DFT results

HgCl₂ [Pnma, no. 62] was studied in r2SCAN+D4, where its unit cell volume (Z = 4) equals 326.2 Å³ and its volume per atom equals 27.18 Å³.

Within r2SCAN meta-GGA, Nb₅Si₃ [I4/mcm, no. 140] is found to have a unit cell volume (Z = 4) of 515.2 Å³.

Ta₃MoMn₄ [Im3̄m, no. 229] was studied in r2SCAN meta-GGA, where its unit cell volume equals 221.8 Å³ and its number of formula units Z equals 2.

La₄ZrN₅ [I4/m, no. 87] was studied in HSE06 hybrid DFT, where its unit cell volume (Z = 2) equals 336.2 Å³.

Ti₂VAu [P4/mmm, no. 123] was studied in DFT (PBEsol), where its unit cell volume (Z = 1) equals 61.68 Å³ and its volume per atom equals 15.42 Å³.

Ca₂Fe₆AlTi₆TaO₂₄ [R3̄, no. 148] was studied in r2SCAN+U, where its unit cell volume (hexagonal axes) equals 1253 Å³, its number of formula units Z equals 3 and its volume per atom equals 10.44 Å³.

Pb₃HfTi₂O₉ [Cmmm, no. 65] was studied in r2SCAN meta-GGA, where its unit cell volume equals 385.6 Å³, its number of atoms in the cell equals 30 and its volume per atom equals 12.85 Å³.

Zr₃Ge₃N₈ [Imm2, no. 44] was studied in MACE-MPA-0+D3(BJ) (machine-learned potential), where its unit cell volume (Z = 2) equals 339.4 Å³.

ScLuS₃ [R3̄c, no. 167] was studied in DFT (PBEsol), where its unit cell volume (hexagonal axes) equals 682.2 Å³ and its number of atoms in the cell equals 30.

Within DFT (PBEsol), Ti₁₅MnC₁₃ [R3m, no. 160] is found to have a unit cell volume (hexagonal axes) of 938.7 Å³ and a number of formula units Z of 3.

Within r2SCAN meta-GGA, IrRh5Ni3 [P31m] is found to have a unit cell volume (9 atoms) of 116.2 Å³ and a volume per atom of 12.92 Å³.

Within DFT (PBEsol), ordered SrSe₀.₇₅S₀.₂₅ [Pm3̄m, no. 221] is found to have a unit cell volume of 232.7 Å³ and a number of atoms in the cell of 8.

Ag₁₆Be₇Ge₈VS₃₂ [I4̄, no. 82] was studied in r2SCANh, where its unit cell volume (Z = 2) equals 2559 Å³ and its volume per atom equals 19.99 Å³.

Within r2SCAN+rVV10, HfSSe [P3̄m1, no. 164] is found to have a unit cell volume of 142.7 Å³, a number of formula units Z of 2 and a volume per atom of 23.78 Å³.

Within r2SCAN meta-GGA, Ce(IO₃)₃ [P2₁/c, no. 14] is found to have a unit cell volume of 820.0 Å³ and a number of atoms in the cell of 52.

InAlSb2 [P3m1] was studied in PET-MAD-S 1.6 (machine-learned potential), where its unit cell volume (4 atoms) equals 128.6 Å³.

CuZrWO₆ [P4₂nm, no. 102] was studied in SevenNet-0+D3(BJ) (machine-learned potential), where its unit cell volume (18 atoms) equals 214.6 Å³ and its volume per atom equals 11.92 Å³.

TaAu4 [I4/mmm] was studied in r2SCAN+D3(BJ)-ATM, where its unit cell volume (10 atoms) equals 173.4 Å³.

CdPbPAs [I2₁2₁2₁, no. 24] was studied in PET-OMAD-S (machine-learned potential), where its unit cell volume (Z = 4) equals 446.4 Å³.

Ga₂Te₃ [P6₁, no. 169] was studied in r2SCAN+rVV10, where its unit cell volume equals 939.9 Å³ and its number of atoms in the cell equals 30.

VTiSi₄ [F222, no. 22] was studied in DFT (PBE), where its unit cell volume (24 atoms) equals 324.5 Å³.

Nb₅CrRuPd [Pmm2, no. 25] was studied in PET-OMat-S (machine-learned potential), where its unit cell volume equals 133.0 Å³ and its number of formula units Z equals 1.

HfZrTiTe6 [P3m1] was studied in r2SCAN+rVV10, where its unit cell volume equals 265.8 Å³ and its number of formula units Z equals 1.

Within DFT (PBEsol), ScAuIn [P6₃/mmc, no. 194] is found to have a unit cell volume of 118.1 Å³, a number of formula units Z of 2 and a volume per atom of 19.68 Å³.